Compound & Space group & Theory & Isochoric heat capacity (50 K) [J/(mol K)] & Isochoric heat capacity (100 K) [J/(mol K)] & Isochoric heat capacity (200 K) [J/(mol K)] & Isochoric heat capacity (298 K) [J/(mol K)] & Isochoric heat capacity (600 K) [J/(mol K)] & Isochoric heat capacity (1000 K) [J/(mol K)] \\
\hline
Ca₂TaN₃ (calcium tantalum nitride) & Cmc2₁ & r2SCAN & 17.4 & 48.6 & 92.4 & 114.6 & 138.6 & 145.2 \\
CrSnRuO6 & P42nm & r²SCAN+U & 14.4 & 54.0 & 123.3 & 163.8 & 206.1 & 216.9 \\